Computed values

[PET-OMat-S (machine-learned potential)] monoclinic Ir2SnPb7 (Cm), ε_biax = +1% in the (001) plane: E_strained − E_unstrained = 1.510 meV per atom, avg. in-plane stress (+ = tension) = 0.860 GPa
[PET-OMat-S (machine-learned potential)] RbK3Na4S4 (I4mm), +1.8% shear strain between [100] and [001]: E_strained − E_unstrained = 0.339 meV per atom, shear stress τ = 0.215 GPa
[r²SCAN] tetragonal Zn2SnGeN4 (I-4), -1% uniaxial deformation along [001]: E_strained − E_unstrained = 0.505 meV per atom, longitudinal stress in uniaxial tension (+) or compression (−) = -1.289 GPa
[PET-OMat-S (machine-learned potential)] orthorhombic Fe2CoNi5 (Pmmm), -2.4% uniaxial deformation along [001]: E_strained − E_unstrained = 2.707 meV per atom, longitudinal stress in uniaxial tension (+) or compression (−) = -3.225 GPa
[SevenNet-0 (machine-learned potential)] L12 Fe3Ge, -2% uniaxial deformation along [111]: E_strained − E_unstrained = 2.918 meV per atom, longitudinal stress in uniaxial tension (+) or compression (−) = -3.924 GPa
[GGA-PBEsol] orthorhombic In3Al2P3As2 (Imm2), under biaxial strain of +2% in the (001) plane, other dimensions fixed: E_strained − E_unstrained = 8.991 meV per atom, avg. in-plane stress (+ = tension) = 2.841 GPa
[SevenNet-0 (machine-learned potential)] MgMnRu2 (R-3m), +1.5% biaxial strain in the (0001) plane: E_strained − E_unstrained = 2.608 meV per atom, avg. in-plane stress (+ = tension) = 2.225 GPa
[PET-MAD-S 1.6+D3(BJ) (machine-learned potential)] bromellite (BeO), ε_biax = -1.5% in the (11-20) plane: E_strained − E_unstrained = 5.120 meV per atom, avg. in-plane stress (+ = tension) = -8.106 GPa